Simulation summary

## LaNi4In [F-43m]
r2SCAN results
La 5d orbital occupancy per atom: 2.8
La 5d-band center vs. E_F (occupied states): -2.99 eV
La 4f orbital occupancy per atom: 0.3
La 4f-band center vs. E_F (occupied states): -1.68 eV
Ni 3d orbital occupancy per atom: 8.9
Ni 3d-band center vs. E_F (occupied states): -1.69 eV